Calculated properties

1. HfNbMn<sub>4</sub> (P6<sub>3</sub>mc), double counting: fixed, bands: r2scan, kelvin: 600: r2SCAN+DMFT at 600 K with a fixed double counting smaller of the magnetic-ion shares of the valence and conduction band edge states in DMFT, taken as 0 when no gap exists or a wide band sets it 0.00 %
2. Rb4AuBr3 (Cmmm), neutral Br vacancy (site 1 of 2), 32-atom cell, from the pure elements: r2SCAN+rVV10 formation enthalpy 4.51 eV
3. Ba<sub>2</sub>Ni<sub>2</sub>Zn (R-3m): r2SCAN+rVV10 (remark: elastically unstable) crystal density 5.39 g/cm^3
4. Sr3Ac2N4 (C2/m): DFT-r2SCAN solar energy absorption of an opaque layer 72 %, visible light transmittance of a 10 nm film 52 %, spectral extent of optical hyperbolicity 0.00 eV, average interband ε₂ between 800 and 2500 nm 5.6
5. CuScSe<sub>2</sub> (R3m), temperature: 300: Boltzmann equation in PET-MAD, on a structure that the potential relaxed and DFT didn't mean LTC at room temperature (phonon Boltzmann equation, machine-learned force field) 3.26 W/mK, κ<sub>L</sub> along the highest-κ<sub>L</sub> direction (BTE, MLIP, 300 K) 3.45 W/mK, κ<sub>L</sub> along the lowest-κ direction at room temperature (MLIP, BTE) 2.90 W/mK, MLIP-based Boltzmann-transport lattice thermal conductivity anisotropy (highest/lowest direction) at room temperature 1.19, Tr(κ<sub>L</sub>)/3 of the isotope-pure crystal at room temperature from the phonon Boltzmann equation with an ML interatomic potential 3.28 W/mK, average phonon linewidth-to-frequency ratio at room temperature from the Boltzmann transport equation with a machine-learned interatomic potential 4.60 %
6. SrCaNF(11-20) slab (R3m), 5.4-Å-thick slab: DFT-PBEsol computed band gap 0.37 eV
7. InGaAl₂Sb₄ (C2/m): MACE-MPA-0 (machine-learned potential) Debye temperature from elastic constants 209.6 K
8. FeSi-type RuSi (P213): AMSET without the carriers' screening of phonons (r2SCAN's bands fitted to HSE06's, with spin-orbit coupling) p-type carrier mobility at 600 K computed with AMSET 41 cm²/Vs, maximum p-type power factor at 600 K from AMSET 129.7 μW/(cm K²), Seebeck coefficient calculated with AMSET at 600 K and a hole concentration of 10¹⁹ cm⁻³ 480 uV/K, ZT_max (p-type, T = 600 K, κ<sub>ph</sub> assumed) 2.13, second-best-axis μ<sub>p</sub> at 600 K computed with AMSET 41 cm²/Vs, polar optical phonon scattering rate of holes in the pure crystal at 600 K 27.4 per ps
9. CaAu<sub>2</sub>Si (Cmcm): DFT-r2SCAN Ca 3d partial density of states at the Fermi level per eV per Ca atom 0.27, Au 5d partial density of states at the Fermi level per eV per Au atom 0.078, Si 3p partial density of states at the Fermi level per eV per Si atom 0.37
10. Pd<sub>3</sub>PtAg (C2/m): DFT-r2SCAN average Bader volume of Pd 15.2 Å3, average Bader volume of Pt 16.7 Å3, average Bader volume of Ag 15.0 Å3
11. Sr<sub>2</sub>ScMg<sub>3</sub>Sn<sub>4</sub> (P-4m2): DFT-r2SCAN distance between the nearest magnesium and tin atoms 2.79 angstrom, distance between the nearest scandium and tin atoms 2.94 angstrom, distance between the nearest strontium and magnesium atoms 3.67 angstrom
12. cubic BaF<sub>2</sub>(111)/trigonal Ag<sub>2</sub>BaS<sub>2</sub>(0001) stack: r2SCAN+rVV10 interfacial work of separation 0.663 J/m², closest atomic contact across the interface 2.39 angstrom, interface dipole -0.310 eV